DFT results

CuAuPt2 (P4/mmm)
functional: MACE-MPA-0 (machine-learned potential)
unit cell volume (Z = 1): 61.29 Å³
volume per atom: 15.32 Å³

GaSc4As5 (Imm2)
functional: PBEsol
unit cell volume (20 atoms): 532.4 Å³

CsCa2InCl6 (R3)
functional: PBEsol
cell volume (hexagonal axes): 899.9 Å³
number of formula units Z: 3

Sc3KTe5 (C2/m)
functional: r2SCAN+rVV10
unit-cell volume (Z = 4): 1145 Å³

TiTaC2 (P4/mmm)
functional: PBEsol
unit cell volume: 41.85 Å³
number of atoms in the cell: 4
volume per atom: 10.46 Å³

RhNiLa2O6 (P2_1/c)
functional: r2SCAN
unit cell volume: 243.8 Å³
number of atoms in the cell: 20
volume per atom: 12.19 Å³

NdN (Fm-3m)
functional: PBE
unit cell volume: 137.9 Å³
number of formula units Z: 4
volume per atom: 17.24 Å³

SnAg3 (Imm2)
functional: r2SCAN
unit-cell volume (8 atoms): 152.3 Å³
volume per atom: 19.04 Å³

SnZn3Se2STe (Cm)
functional: HSE06
cell volume: 412.0 Å³
number of formula units Z: 2
volume per atom: 25.75 Å³

MgS (P4_2/mnm)
functional: HSE06
unit cell volume (Z = 4): 189.5 Å³

BeTc4MoSi2 (I4/mcm)
functional: r2SCAN
unit cell volume (32 atoms): 414.7 Å³

cubic perovskite SnCaO3
functional: r2SCAN
conventional cell volume (5 atoms): 65.12 Å³

Ni2Ag7 (Fmmm)
functional: SOGGA11
volume of the unit cell: 606.1 Å³
number of atoms in the cell: 36
volume per atom: 16.84 Å³

CuLi7 (Cmmm)
functional: r2SCAN
conventional cell volume (16 atoms): 291.5 Å³
volume per atom: 18.22 Å³

RuTiLiSb (F-43m)
functional: optPBE-vdW
unit cell volume (Z = 4): 249.4 Å³

SnCdCu2S2Se2 (C2)
functional: HSE06
cell volume V: 370.0 Å³
number of atoms in the cell: 16

scheelite-type SrMoO4 (I41/a)
functional: LDA
cell volume: 332.0 Å³
number of formula units Z: 4
volume per atom: 13.84 Å³

Rb3ClBr2 (P-3m1)
functional: HSE06
volume of the conventional unit cell (Z = 1): 243.1 Å³

CuAl5Se6S2 (R3m)
functional: PET-MAD-S 1.6 (machine-learned potential)
unit cell volume (hexagonal axes): 843.8 Å³
number of atoms in the cell: 42

HgPb2O2I2 (C2/m)
functional: optB86b-vdW
unit cell volume (14 atoms): 361.3 Å³

CoBC (P-6m2)
functional: LDA
unit cell volume (3 atoms): 21.83 Å³
volume per atom: 7.278 Å³

K3ZnF6 (P-1)
functional: PBEsol
unit cell volume: 163.4 Å³
number of formula units Z: 1

Zn2Mg2BeTe5 (R3m)
functional: r2SCAN
unit cell volume (hexagonal axes): 880.7 Å³
number of formula units Z: 3

Sn2NCl (R-3m)
functional: LDA
unit cell volume (hexagonal axes, 12 atoms): 233.5 Å³

RbPbPS4 (P212121)
functional: r2SCAN
unit cell volume (28 atoms): 776.2 Å³
volume per atom: 27.72 Å³

Hf15SiO32 (P1)
functional: r2SCAN
cell volume V: 548.6 Å³
number of atoms in the cell: 48
volume per atom: 11.43 Å³

NbTa2Na3O9 (Cmmm)
functional: HSE06
cell volume: 366.3 Å³
number of formula units Z: 2
volume per atom: 12.21 Å³

SnSrS2 (R-3m)
functional: r2SCAN+rVV10
cell volume V (hexagonal axes, 12 atoms): 313.6 Å³

SnO(OH)2 (Cm)
functional: r2SCAN+rVV10
conventional cell volume: 252.2 Å³
number of atoms in the cell: 24

GaIn3Se2S2 (R3m)
functional: optB88-vdW
cell volume V (hexagonal axes): 663.2 Å³
number of formula units Z: 3
volume per atom: 27.63 Å³

Mo4WC5 (P-6m2)
functional: MACE-MPA-0 (machine-learned potential)
unit-cell volume: 102.7 Å³
number of formula units Z: 1

Hg3AsI3 (Pm)
functional: r2SCAN
volume of the unit cell: 263.2 Å³
number of formula units Z: 1